According to r2SCAN meta-GGA, hexagonal Y₃NiIr₂In₃ (space group P6̄2m) has an energy above hull (E_hull) of 0.0 meV per atom, an atomisation energy per atom of 5.02 eV/atom, a Fermi-level density of states of 0.55 per eV per atom, an unenhanced Sommerfeld coefficient γ of 11.79 mJ/(mol K²), a ρ of 9.42 g/cm^3 and a heat of formation with spin-orbit effects included of -0.735 eV/atom. At the PBEsol+DMFT level, CsCl-type RhZr shows a Sommerfeld coefficient γ of 4.620 mJ/(mol K²). According to r2SCAN meta-GGA, monoclinic Ca₂PtZn₂ (space group C2/m) has an energy above hull (E_hull) of 25 meV per atom, an atomisation energy per atom of 3.17 eV/atom, a Fermi-level density of states of 0.54 per eV per atom, an unenhanced Sommerfeld coefficient γ of 6.40 mJ/(mol K²), a ρ of 5.99 g/cm^3 and a heat of formation with spin-orbit effects included of -0.600 eV/atom. At the PBEsol+DMFT level, a (100) film of LaCoNiAs₂ (thickness ~8 Å, Nd replacing the outermost La atoms) shows a Sommerfeld coefficient γ of 21.710 mJ/(mol K²). According to r2SCAN meta-GGA, cubic WFe₄Ni (space group F4̄3m) has an energy above hull (E_hull) of 248 meV per atom, an atomisation energy per atom of 5.01 eV/atom, a Fermi-level density of states of 0.87 per eV per atom, an unenhanced Sommerfeld coefficient γ of 12.30 mJ/(mol K²), a ρ of 10.8 g/cm^3 and a heat of formation with spin-orbit effects included of 0.205 eV/atom. According to r²SCAN+U, CaCoSi2O6 (space group C2/c) has a phonon contribution to the entropy (T = 50 K) of 6 J/(mol K), a phonon contribution to the entropy (T = 100 K) of 31 J/(mol K), a phonon contribution to the entropy (T = 200 K) of 96 J/(mol K), a phonon contribution to the entropy (T = 298 K) of 156 J/(mol K), a phonon contribution to the entropy (T = 600 K) of 293 J/(mol K) and a phonon contribution to the entropy (T = 1000 K) of 411 J/(mol K). At the PBEsol+DMFT level, tetragonal RhPt₂ (space group I4/mmm) shows a Sommerfeld coefficient γ of 15.072 mJ/(mol K²). As measured, NiPdAs (majakite) has a density of 10.5 g/cm³ (calculated from cell, X-ray). At the r2SCAN meta-GGA level, NiPdAs (space group P-62m) shows an energy above hull (E_hull) of 27 meV per atom, an atomisation energy per atom of 4.18 eV/atom, a Fermi-level density of states of 0.62 per eV per atom, an unenhanced Sommerfeld coefficient γ of 4.41 mJ/(mol K²) and a ρ of 9.64 g/cm^3. According to r2SCAN meta-GGA, rhombohedral Ni₂Ge₃S₃ (space group R3̄) has an energy above hull (E_hull) of 61 meV per atom, an atomisation energy per atom of 4.05 eV/atom, a Fermi-level density of states of 0.41 per eV per atom, an unenhanced Sommerfeld coefficient γ of 7.76 mJ/(mol K²) and a ρ of 5.25 g/cm^3. According to PBEsol+DMFT, tetragonal ZrTiTa₂Si₂ (space group I4mm) has a Sommerfeld coefficient γ of 7.488 mJ/(mol K²). According to PBEsol+DMFT, rutile vanadium dioxide (VO2) (space group P4₂/mnm) has a Sommerfeld coefficient γ of 20.127 mJ/(mol K²). According to r2SCAN meta-GGA, orthorhombic LiScGeO₄ (space group Pnma) has a molar heat capacity at constant volume at 50 K of 14.7 J/(mol K), a molar heat capacity at constant volume at 100 K of 49.0 J/(mol K), a molar heat capacity at constant volume at 200 K of 101.5 J/(mol K), a molar heat capacity at constant volume at 298 K of 129.5 J/(mol K), a molar heat capacity at constant volume at 600 K of 160.3 J/(mol K) and a molar heat capacity at constant volume at 1000 K of 168.7 J/(mol K).